DFT results

Compound & Symmetry & Theory & Hydrostatic bulk modulus [GPa] \\
\hline
Na$_{2}$(NH$_{3}$)$_{3}$BC$_{3}$N$_{3}$ & Cmc2$_{1}$, No. 36 & r²SCAN+rVV10 & 15.3 \\
Y2Ti4O11 & C2/c & DFT-r2SCAN & 135 \\
Ce$_{3}$Ni$_{2}$Sn$_{7}$ & Cmmm, No. 65 & DFT-r2SCAN & 72.5 \\
CoFeHfSc & P4mm, No. 99 & DFT-r2SCAN & 124 \\
O$_{12}$P$_{3}$SbZr & R3c, No. 161 & DFT-r2SCAN & 78.5 \\
Bi$_{3}$O$_{9}$TaTi & P2$_{1}$, No. 4 & DFT-r2SCAN & 77.6 \\
MnV$_{8}$ & I4/mmm, No. 139 & DFT-r2SCAN & 138 \\